Computed values

r2SCAN meta-GGA run on PbCa3H2 in Cmcm, 300 K finished: κL ∥ a (within one 100 nm grain) = 1.4 W/m·K, single-grain lattice thermal conductivity κl (b axis, 100 nm grain) = 1.1 W/m·K, lattice thermal conductivity along the c axis within a single 100 nm grain = 2.0 W/m·K
r²SCAN+rVV10 run on RbLuS2 in R-3m, at 300 K finished: κL ∥ a (within one 100 nm grain) = 4.4 W/m·K, single-grain lattice thermal conductivity κl (b axis, 100 nm grain) = 4.4 W/m·K, lattice thermal conductivity along the c axis within a single 100 nm grain = 2.1 W/m·K
r²SCAN+U run on V2OF4 in C2/c, 300 K finished: κL ∥ a (within one 100 nm grain) = 5.4 W/m·K, single-grain lattice thermal conductivity κl (b axis, 100 nm grain) = 5.3 W/m·K, lattice thermal conductivity along the c axis within a single 100 nm grain = 7.3 W/m·K
r2SCAN meta-GGA run on Ga2BaB2O7 in Cmcm, 300 K finished: κL ∥ a (within one 100 nm grain) = 2.3 W/m·K, single-grain lattice thermal conductivity κl (b axis, 100 nm grain) = 2.8 W/m·K, lattice thermal conductivity along the c axis within a single 100 nm grain = 3.6 W/m·K
r²SCAN+rVV10 run on PdGeSe3 in C2/m, 300 K finished: κL ∥ a (within one 100 nm grain) = 0.69 W/m·K, single-grain lattice thermal conductivity κl (b axis, 100 nm grain) = 13 W/m·K, lattice thermal conductivity along the c axis within a single 100 nm grain = 0.73 W/m·K
r²SCAN+rVV10 run on BPS4 in I222, 300 K finished: κL ∥ a (within one 100 nm grain) = 23 W/m·K, single-grain lattice thermal conductivity κl (b axis, 100 nm grain) = 0.87 W/m·K, lattice thermal conductivity along the c axis within a single 100 nm grain = 1.2 W/m·K
r2SCAN meta-GGA run on Li2VO6P in Pna21, 300 K finished: κL ∥ a (within one 100 nm grain) = 1.3 W/m·K, single-grain lattice thermal conductivity κl (b axis, 100 nm grain) = 2.4 W/m·K, lattice thermal conductivity along the c axis within a single 100 nm grain = 2.2 W/m·K
r2SCAN meta-GGA run on W2AgErO8 in C2/m, 300 K finished: κL ∥ a (within one 100 nm grain) = 1.3 W/m·K, single-grain lattice thermal conductivity κl (b axis, 100 nm grain) = 1.2 W/m·K, lattice thermal conductivity along the c axis within a single 100 nm grain = 1.2 W/m·K
r²SCAN+U run on CoZnMgF6 in P-31c, 300 K finished: κL ∥ a (within one 100 nm grain) = 5.1 W/m·K, single-grain lattice thermal conductivity κl (b axis, 100 nm grain) = 5.1 W/m·K, lattice thermal conductivity along the c axis within a single 100 nm grain = 4.9 W/m·K
r²SCAN+rVV10 run on RbPSe2S in Immm, 300 K finished: κL ∥ a (within one 100 nm grain) = 0.59 W/m·K, single-grain lattice thermal conductivity κl (b axis, 100 nm grain) = 0.26 W/m·K, lattice thermal conductivity along the c axis within a single 100 nm grain = 0.39 W/m·K
r2SCAN meta-GGA run on Ba2PdP2O8 in C2/m, 300 K finished: κL ∥ a (within one 100 nm grain) = 2.1 W/m·K, single-grain lattice thermal conductivity κl (b axis, 100 nm grain) = 3.4 W/m·K, lattice thermal conductivity along the c axis within a single 100 nm grain = 2.1 W/m·K
r²SCAN+rVV10 run on α-HfNBr, 600 K finished: κL ∥ a (within one 100 nm grain) = 5.3 W/m·K, single-grain lattice thermal conductivity κl (b axis, 100 nm grain) = 4.6 W/m·K, lattice thermal conductivity along the c axis within a single 100 nm grain = 0.33 W/m·K
r2SCAN meta-GGA run on RhLaBa3O6 in R-3c, 600 K finished: κL ∥ a (within one 100 nm grain) = 1.7 W/m·K, single-grain lattice thermal conductivity κl (b axis, 100 nm grain) = 1.7 W/m·K, lattice thermal conductivity along the c axis within a single 100 nm grain = 2.5 W/m·K
r2SCAN meta-GGA run on stranskiite (CuZn2As2O8), 600 K finished: κL ∥ a (within one 100 nm grain) = 3.0 W/m·K, single-grain lattice thermal conductivity κl (b axis, 100 nm grain) = 2.4 W/m·K, lattice thermal conductivity along the c axis within a single 100 nm grain = 2.0 W/m·K
r2SCAN meta-GGA run on HfMnCuSe4 in Imma, 300 K (remark: metallic, and in good metals electrons carry most of the heat; the lattice part leaves out scattering by electrons, so may be too high) finished: κL ∥ a (within one 100 nm grain) = 2.1 W/m·K, single-grain lattice thermal conductivity κl (b axis, 100 nm grain) = 1.5 W/m·K, lattice thermal conductivity along the c axis within a single 100 nm grain = 1.2 W/m·K
r²SCAN+U run on VNiO3 in P-1, 300 K finished: κL ∥ a (within one 100 nm grain) = 7.9 W/m·K, single-grain lattice thermal conductivity κl (b axis, 100 nm grain) = 7.3 W/m·K, lattice thermal conductivity along the c axis within a single 100 nm grain = 7.3 W/m·K
r2SCAN meta-GGA run on WLuO4Cl in P-1, 600 K finished: κL ∥ a (within one 100 nm grain) = 1.2 W/m·K, single-grain lattice thermal conductivity κl (b axis, 100 nm grain) = 1.4 W/m·K, lattice thermal conductivity along the c axis within a single 100 nm grain = 1.3 W/m·K
r²SCAN+rVV10 run on CrSbS3 in Pnma, 300 K finished: κL ∥ a (within one 100 nm grain) = 1.3 W/m·K, single-grain lattice thermal conductivity κl (b axis, 100 nm grain) = 6.4 W/m·K, lattice thermal conductivity along the c axis within a single 100 nm grain = 1.1 W/m·K
r2SCAN meta-GGA run on SrZrP2O8 in P-1, 600 K finished: κL ∥ a (within one 100 nm grain) = 1.4 W/m·K, single-grain lattice thermal conductivity κl (b axis, 100 nm grain) = 1.1 W/m·K, lattice thermal conductivity along the c axis within a single 100 nm grain = 1.1 W/m·K
r²SCAN+rVV10 run on ordered MgSe0.75S0.25 in Pmn21, 300 K finished: κL ∥ a (within one 100 nm grain) = 5.2 W/m·K, single-grain lattice thermal conductivity κl (b axis, 100 nm grain) = 5.0 W/m·K, lattice thermal conductivity along the c axis within a single 100 nm grain = 6.4 W/m·K
r²SCAN+U run on AlFeSr2O6 in P4/mmm, 300 K (remark: metallic, and in good metals electrons carry most of the heat; the lattice part leaves out scattering by electrons, so may be too high) finished: κL ∥ a (within one 100 nm grain) = 6.1 W/m·K, single-grain lattice thermal conductivity κl (b axis, 100 nm grain) = 6.1 W/m·K, lattice thermal conductivity along the c axis within a single 100 nm grain = 4.5 W/m·K
r2SCAN meta-GGA run on La3BiO3 in C2/m, at 600 K finished: κL ∥ a (within one 100 nm grain) = 0.87 W/m·K, single-grain lattice thermal conductivity κl (b axis, 100 nm grain) = 1.4 W/m·K, lattice thermal conductivity along the c axis within a single 100 nm grain = 0.80 W/m·K
r2SCAN meta-GGA run on CuMg(SO4)2 in P21/c, at 300 K finished: κL ∥ a (within one 100 nm grain) = 2.9 W/m·K, single-grain lattice thermal conductivity κl (b axis, 100 nm grain) = 3.5 W/m·K, lattice thermal conductivity along the c axis within a single 100 nm grain = 3.6 W/m·K
r2SCAN meta-GGA run on Mg2GeSiN4 in Pmn21, at 300 K finished: κL ∥ a (within one 100 nm grain) = 28 W/m·K, single-grain lattice thermal conductivity κl (b axis, 100 nm grain) = 14 W/m·K, lattice thermal conductivity along the c axis within a single 100 nm grain = 22 W/m·K
r2SCAN meta-GGA run on GaF3 in R-3c, at 600 K finished: κL ∥ a (within one 100 nm grain) = 4.2 W/m·K, single-grain lattice thermal conductivity κl (b axis, 100 nm grain) = 4.2 W/m·K, lattice thermal conductivity along the c axis within a single 100 nm grain = 5.7 W/m·K
r2SCAN meta-GGA run on NaTmS2O8 in P21/m, 300 K finished: κL ∥ a (within one 100 nm grain) = 1.8 W/m·K, single-grain lattice thermal conductivity κl (b axis, 100 nm grain) = 1.8 W/m·K, lattice thermal conductivity along the c axis within a single 100 nm grain = 0.74 W/m·K
r²SCAN+rVV10 run on 1T-PtS2, 600 K finished: κL ∥ a (within one 100 nm grain) = 30 W/m·K, single-grain lattice thermal conductivity κl (b axis, 100 nm grain) = 30 W/m·K, lattice thermal conductivity along the c axis within a single 100 nm grain = 1.2 W/m·K
r²SCAN+rVV10 run on K2SiP2 in Ibam, 300 K finished: κL ∥ a (within one 100 nm grain) = 1.3 W/m·K, single-grain lattice thermal conductivity κl (b axis, 100 nm grain) = 1.2 W/m·K, lattice thermal conductivity along the c axis within a single 100 nm grain = 3.9 W/m·K